Computed values

With r²SCAN+rVV10, we obtain for PdRbI2Br6 (P1, no. 1) a Rb 4p PDOS per atom integrated over occupied states of 6.0, a band center ε_4p − E_VBM of occupied Rb states of -10.35 eV, a Pd 4d PDOS per atom integrated over occupied states of 8.7, a band center ε_4d − E_VBM of occupied Pd states of -3.23 eV, an I 5p PDOS per atom integrated over occupied states of 4.8 and a band center ε_5p − E_VBM of occupied I states of -2.11 eV.

Calculations on Sn3Ga2In (Pn-3m, no. 224) with r2SCAN yield an In 5s PDOS per atom integrated over occupied states of 1.3, a mean energy of the filled indium 5s states measured from the Fermi level of -4.72 eV, an In 5p PDOS per atom integrated over occupied states of 1.6, a mean energy of the filled indium 5p states measured from the Fermi level of -3.98 eV, a Ga 4s PDOS per atom integrated over occupied states of 1.2 and a mean energy of the filled gallium 4s states measured from the Fermi level of -6.29 eV.

Calculations on PdKPSe4 (I4/mcm, no. 140) with r²SCAN+rVV10 yield a K 3p PDOS per atom integrated over occupied states of 6.0, a band center ε_3p − E_VBM of occupied K states of -13.33 eV, a Pd 4d PDOS per atom integrated over occupied states of 9.0, a band center ε_4d − E_VBM of occupied Pd states of -2.14 eV, a P 3p PDOS per atom integrated over occupied states of 2.9 and a Se 4p PDOS per atom integrated over occupied states of 4.5.

With r²SCAN+U, we obtain for UCsF5 (Imma, no. 74) a Cs 5p PDOS per atom integrated over occupied states of 6.0, a band center ε_5p − E_VBM of occupied Cs states of -7.71 eV, a U 6d PDOS per atom integrated over occupied states of 1.1, a band center ε_6d − E_VBM of occupied U states of -5.61 eV, a U 5f PDOS per atom integrated over occupied states of 2.7 and a band center ε_5f − E_VBM of occupied U states of -1.19 eV.

With r2SCAN, we obtain for Ru5V4Ta (P4/mmm, no. 123) a Ta 5d PDOS per atom integrated over occupied states of 3.9, a mean energy of the filled tantalum 5d states measured from the Fermi level of -2.44 eV, a V 3d PDOS per atom integrated over occupied states of 3.8, a mean energy of the filled vanadium 3d states measured from the Fermi level of -2.91 eV, a Ru 4d PDOS per atom integrated over occupied states of 7.3 and a mean energy of the filled ruthenium 4d states measured from the Fermi level of -3.49 eV.

With r²SCAN+rVV10, we obtain for PuAuKS3 (Cmcm, no. 63) a K 3p PDOS per atom integrated over occupied states of 6.0, a band center ε_3p − E_VBM of occupied K states of -13.61 eV, an Au 5d PDOS per atom integrated over occupied states of 9.5, a band center ε_5d − E_VBM of occupied Au states of -3.87 eV, a Pu 6d PDOS per atom integrated over occupied states of 2.5 and a Pu 5f PDOS per atom integrated over occupied states of 5.1.

Calculations on Pt2CeBaAs2 (P-3m1, no. 164) with r2SCAN yield a Ba 5p PDOS per atom integrated over occupied states of 6.0, a mean energy of the filled barium 5p states measured from the Fermi level of -13.42 eV, a Ce 5d PDOS per atom integrated over occupied states of 2.0 and a mean energy of the filled cerium 5d states measured from the Fermi level of -3.01 eV.

Calculations on Rh3PuB2 (P6/mmm, no. 191) with r2SCAN yield a Pu 6d PDOS per atom integrated over occupied states of 2.2, a mean energy of the filled plutonium 6d states measured from the Fermi level of -3.30 eV, a Pu 5f PDOS per atom integrated over occupied states of 5.4, a mean energy of the filled plutonium 5f states measured from the Fermi level of -0.99 eV, a Rh 4d PDOS per atom integrated over occupied states of 8.1 and a mean energy of the filled rhodium 4d states measured from the Fermi level of -3.55 eV.